Simulation summary

r²SCAN gives Y8ZnHf7N16 [R-3m] a lowest principal plasma energy of 4.50 eV, an intermediate-to-maximum principal plasma frequency ratio of 1, a flat-surface absorptance averaged over the solar spectrum of 39 %, a visible light transmittance of a film 10 nm thick of 91 %, a localized surface plasmon resonance quality factor −ε1/ε2 at 633 nm of 1.91 and a reflectance (633 nm) of 65 %.